hexagonal Y3NiZn2Al3 [P-62m, No. 189]
functional: DFT-r2SCAN
stiffness matrix element C11: 141 GPa
stiffness matrix element C12: 40.2 GPa
stiffness matrix element C13: 70.8 GPa
stiffness matrix element C33: 119 GPa
stiffness matrix element C44: 80.1 GPa

triclinic RbNa2MnCl6 [P1, No. 1]
functional: r²SCAN+U+rVV10
E_above_hull: 87 meV atom⁻¹
crystal density: 2.55 g/cm³

triclinic InGa6Sb7 [P1, No. 1], neutral In_Ga center (site 1 of 6), 28-atom cell, from the pure elements
functional: DFT-PBEsol
E_form: 0.2 eV

hexagonal Sc2SbSe [P-6m2, No. 187]
functional: DFT-r2SCAN
NN Sc–Se separation: 2.83 angstrom
NN Sc–Sb separation: 2.89 angstrom

orthorhombic K2ZnSe2 [Ibam, No. 72]
functional: r²SCAN+rVV10
E_above_hull: 0.0 meV atom⁻¹
atomization energy per atom: 3.01 eV per atom
crystal density: 3.49 g/cm³

hcp In [P63/mmc]
functional: PET-OMat-S (machine-learned potential)
lowest q = 0 optical phonon frequency ν_opt (minus sign if imaginary): 27.64 cm^-1

cubic Fe2AlGe [Fm-3m, No. 225], neutral V_Al center, Al-rich
functional: DFT-r2SCAN
remark: ends as Fe on Al's site beside a vacancy of Fe
formation energy without structural relaxation: 1.48 eV
net magnetic moment change Δμ: 1.2 Bohr magnetons

Sr2Cu2CoO2S2 [I4/mmm], (101) surface, ending in half a plane of Sr over O, from the bulk band edges
functional: DFT-r2SCAN
surface ionisation energy: 2.5 eV

tetragonal V3Mn2Ru [P4/mmm, No. 123]
functional: DFT-r2SCAN
Drude plasma frequency: 4.05 eV
rms band velocity at the Fermi level: 3.66 ×10⁵ m/s
figure of merit ρ0λ: 12.2 ×10⁻¹⁶ Ω m²
smallest principal plasma frequency: 3.60 eV
ωp,max: 4.25 eV
ρλ product along the best axis: 10.8 ×10⁻¹⁶ Ω m²

rhombohedral Ge4TeSe3 [R3m, No. 160]
functional: r²SCAN+rVV10
remark: may be too low, without LO-TO splitting
upper limit of the phonon spectrum: 212 cm^-1

NpS [Fm-3m], +2.4% biaxial strain in the (001) plane
functional: DFT (LDA)
lowest q = 0 optical phonon frequency ν_opt (minus sign if imaginary): 283.4 cm^-1

trigonal Ti2S2SeTe [P3m1, No. 156]
functional: rVV10
lowest q = 0 optical phonon frequency ν_opt (minus sign if imaginary): 31.13 cm^-1